We ran r2SCAN+rVV10 on Os-189 Moessbauer spectrometry of OsO2F3 (Pc) and found that its mean isomer shift δ (vs. ¹⁸⁹Ir source) is -1.75 mm/s.